LDA predicts that cinnabar (mercury sulfide) (P3$_{2}$21) has a unit cell volume of 127.5 Å³ and a number of atoms in the cell of 6.
PBE+D3(BJ) gives hexagonal Cs$_{2}$Zn$_{3}$N$_{2}$O (P6/mmm) a cell volume (Z = 1) of 233.2 Å³ and a volume per atom of 29.15 Å³.
MACE-MPA-0+D3(BJ) (machine-learned potential) predicts that tetragonal Ruddlesden-Popper Sr$_{3}$Hf$_{2}$O$_{7}$ has a cell volume V of 352.9 Å³ and a number of formula units Z of 2.
PBEsol predicts that rhombohedral GaBPAs (R3m) has a cell volume (hexagonal axes, 12 atoms) of 201.3 Å³.
r2SCAN predicts that Sc2VIr5B2 (P4/mbm) has a unit cell volume (Z = 2) of 269.0 Å³.
r2SCAN gives Nd2Rh4In3 (Cmce) a cell volume (Z = 4) of 725.4 Å³.
PBEsol gives rhombohedral Pt$_{2}$CuAl$_{4}$ (R$\bar{3}$m) a unit-cell volume (hexagonal axes, Z = 3) of 316.2 Å³.
PW91 gives cubic rhodium (Rh) (Fm$\bar{3}$m) a conventional cell volume of 56.73 Å³, a number of atoms in the cell of 4 and a volume per atom of 14.18 Å³.
PBEsol predicts that orthorhombic BaCaCu$_{4}$Si$_{4}$N$_{2}$ (Cmmm) has a cell volume of 370.0 Å³ and a number of atoms in the cell of 24.
PBEsol gives monoclinic Mg$_{2}$ZnHgSe$_{4}$ (Cm) a volume of the unit cell of 413.2 Å³ and a number of formula units Z of 2.
r2SCAN predicts that ScAlSiO (R-3m) has a unit cell volume (hexagonal axes, 24 atoms) of 383.6 Å³.
LDA predicts that zinc-blende ZnS has a unit cell volume of 149.7 Å³ and a number of atoms in the cell of 8.
PBEsol gives rhombohedral Rh$_{2}$Pt$_{3}$ (R$\bar{3}$m) a unit cell volume (hexagonal axes) of 216.4 Å³ and a number of formula units Z of 3.
SevenNet-l3i5 (machine-learned potential) predicts that orthorhombic PZT 50/50 (Pb$_{2}$ZrTiO$_{6}$) (Pmm2) has a volume of the conventional unit cell (10 atoms) of 144.7 Å³.
EAM (force field) gives CoNiAg14 (Cmmm) a unit cell volume of 525.6 Å³ and a number of atoms in the cell of 32.
r2SCAN gives tetragonal CuHg$_{2}$BS$_{4}$ (I$\bar{4}$) a unit cell volume of 307.6 Å³ and a number of formula units Z of 2.
LDA gives trigonal Cd$_{3}$HgS$_{3}$Se (P3m1) a conventional cell volume of 198.2 Å³ and a number of formula units Z of 1.
r2SCAN+U gives cubic RbYMnF$_{6}$ (F$\bar{4}$3m) a unit cell volume of 633.6 Å³ and a number of formula units Z of 4.
r2SCAN predicts that tetragonal GaAl$_{4}$N$_{2}$As$_{3}$ (I$\bar{4}$m2) has a volume of the conventional unit cell (20 atoms) of 336.9 Å³ and a volume per atom of 16.85 Å³.
MACE-MPA-0 (machine-learned potential) gives rhombohedral InGaO$_{3}$ (R32) a cell volume (hexagonal axes) of 346.5 Å³ and a number of formula units Z of 6.
HSE06 gives rhombohedral W$_{2}$Si$_{3}$C$_{5}$ (R3m) a conventional cell volume (hexagonal axes) of 336.1 Å³ and a number of atoms in the cell of 30.
PBEsol predicts that trigonal ordered Sc$_{0.5}$Al$_{0.5}$N (P3m1) has a conventional cell volume of 49.06 Å³ and a number of atoms in the cell of 4.
MACE-MPA-0 (machine-learned potential) predicts that monoclinic MgSn$_{2}$ZnO$_{4}$ (Pm) has a cell volume V (8 atoms) of 124.9 Å³ and a volume per atom of 15.61 Å³.
PBEsol gives NiAs-type scandium monotelluride a cell volume of 98.50 Å³ and a number of atoms in the cell of 4.
r2SCAN predicts that Li2U3O7(PO4)2 (I41/amd) has a conventional cell volume of 1289 Å³, a number of atoms in the cell of 88 and a volume per atom of 14.65 Å³.
MACE-MPA-0 (machine-learned potential) predicts that Cr6GaGe (Pm-3) has a volume of the unit cell of 96.77 Å³ and a number of atoms in the cell of 8.
optB88-vdW gives orthorhombic Zr$_{3}$TiS$_{8}$ (Amm2) a conventional cell volume of 487.7 Å³ and a number of formula units Z of 2.
r2SCAN+rVV10 gives rhombohedral Ca$_{3}$SnI$_{8}$ (R$\bar{3}$m) a unit cell volume (hexagonal axes, Z = 3) of 1453 Å³ and a volume per atom of 40.37 Å³.
LDA predicts that tetragonal CeCoIn$_{5}$ (P4/mmm) has a conventional cell volume of 149.0 Å³, a number of formula units Z of 1 and a volume per atom of 21.29 Å³.
MACE-MPA-0 (machine-learned potential) predicts that monoclinic tantalum pentoxide (Ta$_{2}$O$_{5}$) (Cm) has a cell volume V of 555.0 Å³ and a number of atoms in the cell of 42.
SevenNet-l3i5 (machine-learned potential) predicts that rhombohedral AgCuBr$_{6}$ (R$\bar{3}$) (remark: doubtful: it relaxed to a cell whose proportions differ from the given one's by over 8%) has a unit cell volume (hexagonal axes) of 683.3 Å³ and a number of atoms in the cell of 24.
r2SCAN+rVV10 gives triclinic MgMo$_{3}$S$_{4}$ (P$\bar{1}$) a volume of the unit cell (16 atoms) of 280.2 Å³ and a volume per atom of 17.51 Å³.